Computed values

Ga$_{2}$S$_{3}$ (space group P$\bar{3}$1m, no. 162) was studied in DFT-HSE06, where its theoretical smallest valence-to-conduction band separation at the same k-point equals 2.34 eV. When Ga2S3 (Cc) is measured, the band gap is 2.8 eV.
Ca$_{3}$Zn$_{9}$Si$_{2}$ (space group Immm, no. 71) was studied in DFT-r2SCAN, where its N_3d(E$_{F}$) of Ca in states/(eV·Ca atom) equals 0.59, its N_3d(E$_{F}$) of Zn in states/(eV·Zn atom) equals 0.010 and its N_3p(E$_{F}$) of Si in states/(eV·Si atom) equals 0.39.
Within DFT-r2SCAN, LaAuOSe (space group Cmme, no. 67) is found to have a theoretical smallest valence-to-conduction band separation at the same k-point of 1.48 eV and a theoretical electronic band gap E$_{g}$ with SOC included of 1.05 eV.
Within r²SCAN+rVV10, the (110) surface of kesterite Ag2ZnGeS4 (space group I-4) is found to have a specific surface energy of 0.71 J/m².
K$_{2}$TiAs$_{2}$ (space group Ibam, no. 72) was studied in the study of doping limits (r²SCAN+rVV10, against HSE06's band edges), where its p-type doping limit above the VBM equals -0.69 eV and its n-type dopability limit below the conduction-band minimum (CBM) equals -0.65 eV.
La$_{2}$CoC (space group Immm, no. 71) was studied in r²SCAN+rVV10, where its average QTAIM atomic volume of La equals 32.2 Å3, its average QTAIM atomic volume of Co equals 20.0 Å3 and its average QTAIM atomic volume of C equals 12.7 Å3.
Within DFT-r2SCAN, As at the In position (As_In) in amorphous InGaZnO (atomic ratio In:Ga:Zn:O = 14.3:14.3:14.3:57.1) (mean over sites, Fermi level at the valence band's top, against black As and tetragonal In) (remark: the same calculation in HSE06 failed its lab check; a learned potential made the glass) is found to have a defect formation enthalpy in charge state +2 of -0.38 eV, a defect formation enthalpy in charge state +1 of 1.14 eV and a defect formation enthalpy in charge state 0 of 1.71 eV.
Within DFT-r2SCAN, the (010) facet of PbGeO$_{4}$ (space group P2/c, no. 13) is found to have a surface ionisation energy of 7.50 eV.
Within r²SCAN+U shifted to the HSE06 gap, CaNi$_{2}$O$_{4}$ (space group P$\bar{1}$, no. 2) is found to have a theoretical onset energy in excess of the band gap E$_{g}$ of 0.36 eV, an absorption threshold for vertical transitions at α = 10 μm⁻¹ of 3.67 eV, an α at 589 nm (direct transitions only) of 0.00 per μm and an ideal solar cell efficiency η (thickness L = 0.5 μm, direct absorption) of 7.3 %.
C$_{22}$H$_{24}$Cl$_{4}$Cu$_{2}$N$_{6}$S$_{2}$ (space group P$\bar{1}$, no. 2) was studied in r²SCAN+rVV10, where its m*$_{DOS}$ (electrons) equals 21 m₀, its effective density of states at the conduction band edge at 300 K equals 2.3e+21 cm⁻³, its ΔE to next CB (same spin) equals 0.75 eV, its valence-band density-of-states effective mass equals 13 m₀, its valence band effective density of states N$_{v}$ at 300 K equals 1.2e+21 cm⁻³ and its energy separation to the next valence band of the same spin equals 0.07 eV.
AuGaSnS$_{4}$ (space group I$\bar{4}$, no. 82) was studied in DFT-r2SCAN, where its volume per atom equals 23.7 Å3/atom.
Within r²SCAN with HSE06 band edges, a H interstitial in CaGa$_{2}$As$_{2}$ (space group P6$_{3}$/mmc, no. 194) (under the most favorable growth conditions for the defect) is found to have a ΔH$_{f}$ (E$_{F}$ = E$_{VBM}$ + E$_{g}$/2) of 1.42 eV.
Within r²SCAN+U, Ba3Cr2PuO9 (space group P-3m1) is found to have a m$_{n}$* parallel to the (001) plane of 20 m₀ and an effective electron mass in the c direction of 15 m₀.
BaRhCoP$_{2}$ (space group I$\bar{4}$m2, no. 119) was studied in DFT-HSE06, where its lowest optical phonon frequency at Γ (imaginary shown as negative) equals 92.57 1/cm.
the Cu(100)/ferroelectric orthorhombic HfO$_{2}$(100) interface was studied in r²SCAN+rVV10, where its shortest distance across the interface equals 2.02 Å and its interface dipole Δ equals 0.180 eV.
Ca$_{2}$CuS$_{3}$ (space group Immm, no. 71) was studied in DFT-r2SCAN, where its calculated density equals 3.173 g/cm³, its mean nearest-neighbour distance equals 2.463 Å, its a equals 3.816 Å, its unit-cell edge length b equals 4.538 Å, its length of lattice vector c equals 14.50 Å and its average distance from the Ca site to its 7 nearest neighbors equals 2.917 Å.
Within GW (G0W0 from r²SCAN), IrS$_{2}$ (space group Pnma, no. 62) is found to have a theoretical smallest valence-to-conduction band separation at the same k-point of 1.12 eV, a spectral weight of the quasiparticle peak at the VBM of 0.75, a Z factor at the conduction band edge of 0.76, a theoretical electronic band gap E$_{g}$ with SOC included of 1.01 eV and a theoretical E$_{g}$^dir (with SOC) of 1.11 eV. As measured, IrS2 (Pnma) has an optical gap of 0.9 eV (298 K) and an optical gap of 0.9 eV (300 K, direct).
Within r²SCAN+rVV10 with HSE06 band edges, SiO$_{2}$(100) (I$\bar{4}$2d)/SrO(100) is found to have a VBO (SiO$_{2}$ relative to SrO) of -3.19 eV and a CBO (SiO$_{2}$ relative to SrO) of -0.14 eV.
Within r²SCAN+rVV10, Sb(0001) on LiNbO3(11−20) (lithium niobate structure) is found to have an interlayer distance at the interface of 2.54 Å.
Na2UTi2Te6 (space group C2/m) was studied in r²SCAN+rVV10, where its electric field gradient V$_{zz}$ at Na equals -0.16 ×10²¹ V/m², its η$_{Q}$(Na) equals 0.56, its unsigned quadrupole coupling constant (QCC) of Na equals 0.415 MHz, its highest nuclear quadrupole resonance frequency of sodium equals 0.218 MHz, its electric field gradient V$_{zz}$ at Ti equals 2.01 ×10²¹ V/m² and its η$_{Q}$(Ti) equals 0.19.
GeAs$_{4}$Se$_{8}$ (space group F$\bar{4}$3m, no. 216) was studied in r²SCAN and r²SCAN+rVV10, where its largest electro-optic tensor element r$_{ij}$ equals 2.76 pm/V, its maximum n³r equals 142 pm/V, its highest n³r normalized by the relative permittivity in the field direction equals 4.81 pm/V and its refractive index equals 3.718.
K$_{2}$LiGaAs$_{2}$ (space group Ibam, no. 72) was studied in r²SCAN+rVV10, where its calculated density equals 3.44 g/cm³, its energy relative to competing phases equals 11 meV per atom and its cohesive energy (E$_{coh}$) equals 2.82 eV/atom.
LaScSb (space group I4/mmm, no. 139) was studied in DFT-PBEsol, where its shear modulus equals 31 GPa and its elastic modulus (E) equals 81 GPa.
Within DD-RSH-CAM, a N vacancy in SrMgP$_{3}$O$_{2}$N$_{5}$ (space group P2$_{1}$/c, no. 14) (Wyckoff position 4e at (0.32, 0.02, 0.7)) (remark: further charges may be stable) is found to have a (0/+) thermodynamic transition level above the valence band edge of 3.93 eV, a (0/+) thermodynamic transition level below the conduction band edge of 3.01 eV, a (-/0) thermodynamic transition level above the valence band edge of 3.97 eV, a (-/0) thermodynamic transition level below the conduction band edge of 2.97 eV, a (2-/-) thermodynamic transition level above the valence band edge of 6.72 eV and a (2-/-) thermodynamic transition level below the conduction band edge of 0.22 eV.